Simulation summary

formula; space group; system; functional; remark; result
Nb2WMn; #123; -; DFT (r2SCAN); -; "colour CIELAB (L*) 81; colour CIELAB (a*) 1; colour CIELAB (b*) 2; colour CIELAB (C*) 3"
CoNi5; #10; -; DFT (r2SCAN); -; volume 10.6 Å³ per atom
(116) Sr2Pd4As3 surface; #119; -; DFT (r2SCAN); -; surface energy 0.90 J/m²
KBiSTe; #160; -; vdW-DF3-opt2; doubtful: it includes the strain energy of another functional's geometry; formation energy -0.77 eV per atom
Ni3Pt5; P4/mmm; -; DFT (r2SCAN); -; volume 13.7 Å³ per atom
KCoRuP2; #119; -; DFT (r2SCAN); -; "nearest neighbours (Co–P) 2.25 Å; nearest neighbours (Ru–P) 2.25 Å; nearest neighbours (K–P) 3.40 Å"
Fe5CoIr6; #12; -; DFT (r2SCAN); -; "mean Bader charge (Fe) 0.77 e; mean Bader charge (Co) 0.55 e; mean Bader charge (Ir) -0.73 e"
Ba2In2O5; Pmm2; -; DFT (r2SCAN); -; "elastic constant (C11) 196 GPa; elastic constant (C12) 84.0 GPa; elastic constant (C13) 74.5 GPa; elastic constant (C22) 177 GPa; elastic constant (C23) 76.3 GPa; elastic constant (C33) 144 GPa"
CsRbGeSe2S; #12; -; r2SCAN+rVV10; -; "electrons per atom (filled shells, Cs 5p) 6.0; band centre from the valence band top (filled shells, Cs 5p) -7.66 eV; electrons per atom (filled shells, Rb 4p) 6.0; band centre from the valence band top (filled shells, Rb 4p) -10.16 eV; electrons per atom (filled shells, Ge 4s) 1.2; band centre from the valence band top (filled shells, Ge 4s) -9.25 eV"
CuSe2Br; #14; at 300 K; r2SCAN+rVV10; -; "lattice thermal conductivity (a) 1.5 W/(m K); lattice thermal conductivity (b) 1.2 W/(m K); lattice thermal conductivity (c) 0.68 W/(m K)"
(110) bis(pentafluorophenyl)tellurium surface; #4; -; r2SCAN+D4; -; surface energy 0.11 J/m²
K2MnSe2S; P-1; -; r2SCAN+rVV10; -; "electrons per atom (filled shells, S 3p) 4.8; band centre from the valence band top (filled shells, S 3p) -3.10 eV"
(11-20) alpha-uranium tetrafluoride oxide surface; -; terminated by F over UOF2, from the bulk band edges; hybrid DFT (HSE06); -; surface ionization energy 11.62 eV
SrAu2Al2; #129; -; PBEsol + SOC; -; phonon energy below which half of the resistivity at 77 K lies 5.9 meV
I4/mmm TaNi2(110) on R3m ZrCl2(0001); -; -; r2SCAN+rVV10; -; "shortest distance across 3.06 Å; interface dipole 0.966 eV"
V3CrC; #12; -; DFT (r2SCAN); -; bulk modulus 183 GPa